{"formula": "Ti5Te4", "sg": "I4/m", "xc": "r2SCAN+rVV10", "unit cell volume (18 atoms) [Å³]": 392.6}
{"formula": "SnZrSr2O6", "sg": "Fm-3m", "xc": "r²SCAN", "conventional cell volume (Z = 4) [Å³]": 552.0}